## YBiO3 (R3c, rhombohedral)
DFT-r2SCAN results
remark: signs depend on the cell's orientation
ionic Pockels coefficient r33: -11.6 pm/V
ionic Pockels coefficient r13: -10.4 pm/V
ionic Pockels coefficient r51: -9.41 pm/V
ionic Pockels coefficient r22: -5.58 pm/V